Within DFT-HSE06, Ca2AlTaO6 in R-3 is found to have a magnetic moment of 0.0 μB per atom.
GaMg in P4/mmm was studied in DFT-PBE, where its magnetic moment equals 0.0 μB per atom.
Within DFT-r2SCAN, InIr2Ac2 in P4/mbm is found to have a magnetic moment of 0.0 μB per atom.
Within DFT-r2SCAN, Ni12BaB6 in R-3m is found to have a magnetic moment of 0.0 μB per atom.
In2MgSe4 in P-1 was studied in r2SCAN+rVV10, where its magnetic moment equals 0.0 μB per atom.
NaSbTe2 in R-3m was studied in DFT-r2SCAN, where its magnetic moment equals 0.0 μB per atom.
Within DFT-r2SCAN, CuNd2RbS4 in Cmcm (remark: 4f moments left out) is found to have a magnetic moment of 0.0 μB per atom.
Ba2SbCl in R-3m was studied in DFT-r2SCAN, where its magnetic moment equals 0.0 μB per atom.
PbZnNiFe in P4mm (in the FeNiHgPb lattice) was studied in DFT-PBEsol, where its magnetic moment equals 0.7 μB per atom.
LiHB2O4 in P1 was studied in DFT-r2SCAN, where its magnetic moment equals 0.0 μB per atom.
Ta3ZrN2 in Pc was studied in DFT-r2SCAN, where its magnetic moment equals 0.0 μB per atom.
Within vdW-DF3-opt2, ScTaS4 in P2/m is found to have a magnetic moment of 0.0 μB per atom.